Calculated properties

DFT-r2SCAN predicts that ZnCo2ScGe2 (P-3m1, trigonal) has a principal EFG component Vzz at the Ge site of 1.90 ×10²¹ V/m², an EFG asymmetry (Ge) of 0.19, an unsigned quadrupole coupling constant (QCC) of Ge of 8.99 MHz and a highest-frequency Ge NQR line of 1.49 MHz.